Q: What does r2SCAN+rVV10 and r2SCAN give for Al<sub>2</sub>Te<sub>3</sub> [Cc]?
A: The hole Frohlich coupling is 0.599, the hole polaron binding is 19 meV and the mean longitudinal polar phonon is 31 meV.

Task: estimate the DFT (r2SCAN) result for BaCrO4 [P21/c].
Answer: hole Frohlich coupling 7.02 and mean longitudinal polar phonon 35 meV

Q: What does DFT (r2SCAN) give for RuGe<sub>4</sub>P<sub>4</sub> [P1]?
A: The hole Frohlich coupling is 0.270, the hole polaron binding is 8.7 meV, the hole polaron mass is 1.2 m_e and the mean longitudinal polar phonon is 32 meV.

Task: estimate the r2SCAN+rVV10 and r2SCAN result for layered double perovskite Cs<sub>4</sub>Bi<sub>2</sub>CdCl<sub>12</sub>.
Answer: hole Frohlich coupling 6.35 and mean longitudinal polar phonon 21 meV